Rb2ZnGeSe4 (space group I-42m, tetragonal) was studied in HSE06, where its calculated band gap equals 2.66 eV.